Simulation summary

r2SCAN+D3(BJ) run on As2Se3 (arsenic selenide) in C2/m, -3% [100] uniaxial strain finished: wavenumber of the lowest-lying optical phonon at the Brillouin zone centre (negative if imaginary) = 46.25 1/cm
LDA run on AlSb (aluminum antimonide) in P63/mmc, (0001)-plane biaxial strain: -2% finished: wavenumber of the lowest-lying optical phonon at the Brillouin zone centre (negative if imaginary) = 96.25 1/cm
GGA-PBEsol run on AuIn2Pd in P-3m1, (0001)-plane biaxial strain: -3% finished: wavenumber of the lowest-lying optical phonon at the Brillouin zone centre (negative if imaginary) = 99.66 1/cm
PET-OMat-S (machine-learned potential) run on Co2Ni2Pd in C2/m finished: wavenumber of the lowest-lying optical phonon at the Brillouin zone centre (negative if imaginary) = 126.4 1/cm
HISS run on ordered In0.25Al0.75As in Pmm2 finished: wavenumber of the lowest-lying optical phonon at the Brillouin zone centre (negative if imaginary) = 70.34 1/cm
EAM (force field) run on MoTa2 in P-3m1 finished: wavenumber of the lowest-lying optical phonon at the Brillouin zone centre (negative if imaginary) = 98.31 1/cm
GGA-PBEsol run on MgNOSc in P4/mmm finished: wavenumber of the lowest-lying optical phonon at the Brillouin zone centre (negative if imaginary) = 247.3 1/cm, Tr(κ_L)/3 at room temperature = 25.77 W m⁻¹ K⁻¹, lattice contribution to the thermal conductivity normal to the c axis at room temperature = 26.32 W m⁻¹ K⁻¹, κ_ph ∥ c at room temperature = 24.68 W m⁻¹ K⁻¹, κ_l,avg (300 K, no isotope scattering) = 26.47 W m⁻¹ K⁻¹
r²SCAN run on Ag4HfSTe3 in Cm finished: wavenumber of the lowest-lying optical phonon at the Brillouin zone centre (negative if imaginary) = 28.65 1/cm
r²SCAN run on ilmenite CdSnO3 in R-3, -1.5% uniaxial strain along [11-20] finished: wavenumber of the lowest-lying optical phonon at the Brillouin zone centre (negative if imaginary) = 108.9 1/cm, one-third of the trace of the high-frequency dielectric tensor = 4.309, orientationally averaged refractive index in the long-wavelength limit = 2.076
GGA-PBEsol run on Al3PAsSb in Cm, +4.5% shear strain between [010] and [001] finished: wavenumber of the lowest-lying optical phonon at the Brillouin zone centre (negative if imaginary) = 46.17 1/cm
r²SCAN run on As2BaCaZn in Cmc21 finished: wavenumber of the lowest-lying optical phonon at the Brillouin zone centre (negative if imaginary) = 63.94 1/cm, Tr(κ_L)/3 at room temperature = 2.127 W m⁻¹ K⁻¹, κ_l,avg (300 K, no isotope scattering) = 2.140 W m⁻¹ K⁻¹
MACE-MPA-0 (machine-learned potential) run on MgLaNi2In2 in P-3m1 finished: wavenumber of the lowest-lying optical phonon at the Brillouin zone centre (negative if imaginary) = 67.77 1/cm
GGA-PBEsol run on Ti2VAlC2 in P3m1 finished: wavenumber of the lowest-lying optical phonon at the Brillouin zone centre (negative if imaginary) = 80.65 1/cm
GGA-PBEsol run on Ba3MoO6 in C2/m finished: wavenumber of the lowest-lying optical phonon at the Brillouin zone centre (negative if imaginary) = 57.14 1/cm, one-third of the trace of the high-frequency dielectric tensor = 4.949, orientationally averaged refractive index in the long-wavelength limit = 2.225
PET-MAD-S 1.6 (machine-learned potential) run on GaRh7 in Fm-3m, +1.6% [001] uniaxial strain finished: wavenumber of the lowest-lying optical phonon at the Brillouin zone centre (negative if imaginary) = 82.47 1/cm
GGA-PBEsol run on ordered Ba2Zn0.5Cd0.5 in Cmmm, (001)-plane biaxial strain: -4.5% finished: wavenumber of the lowest-lying optical phonon at the Brillouin zone centre (negative if imaginary) = 31.15 1/cm